formula & symmetry & method & result \\
\hline
TaHfC2 & P4/mmm, No. 123 & LDA & cell volume V (4 atoms) 45.21 Å³ \\
IrOI2 & Immm, No. 71 & optB88-vdW & conventional cell volume (Z = 2) 204.6 Å³ \\
Mo2Ti2CN3 & R3m & PET-OMAD-S (machine-learned potential) & volume of the conventional unit cell (hexagonal axes, Z = 3) 232.7 Å³; volume per atom 9.696 Å³ \\
Li2ZnC2O6 & P-1, No. 2 & r2SCAN & unit cell volume 103.1 Å³; number of atoms in the cell 11 \\
GeBrF & Aem2 & r²SCAN+D4 & unit cell volume (Z = 4) 278.3 Å³ \\
HfTiNb2N4 & P2/m & LAK & unit-cell volume (8 atoms) 87.50 Å³ \\
Sn2As2Se5 & P-3m1, No. 164 & HSE06+D3 & volume of the conventional unit cell 209.1 Å³; number of atoms in the cell 9 \\
Pb5SSe3Te & R3m, No. 160 & LDA & volume of the conventional unit cell (hexagonal axes) 854.5 Å³; number of atoms in the cell 30 \\
In2GeO2 & Immm & r2SCAN & unit cell volume (10 atoms) 184.9 Å³; volume per atom 18.49 Å³ \\
NbSiC2 & R3m, No. 160 & PBE & volume of the conventional unit cell (hexagonal axes) 148.7 Å³; number of atoms in the cell 12 \\
SnSi5C4Ge2 & P3m1, No. 156 & HSE06 & unit cell volume 171.4 Å³; number of formula units Z 1; volume per atom 14.28 Å³ \\
PuScBa2O6 & P-1, No. 2 & r2SCAN & volume of the conventional unit cell (Z = 1) 151.6 Å³; volume per atom 15.16 Å³ \\
Pt5Ba12P & C2/m, No. 12 & r²SCAN+rVV10 & volume of the conventional unit cell (36 atoms) 1636 Å³ \\
IrCdCl6 & C2, No. 5 & r²SCAN+rVV10 & volume of the conventional unit cell 389.9 Å³; number of formula units Z 2; volume per atom 24.37 Å³ \\
MoO3 & Cc & PBEsol & volume of the conventional unit cell 222.5 Å³; number of atoms in the cell 16; volume per atom 13.90 Å³ \\
Hf2TiS6 & C2/m & LDA & unit cell volume (18 atoms) 353.2 Å³; volume per atom 19.62 Å³ \\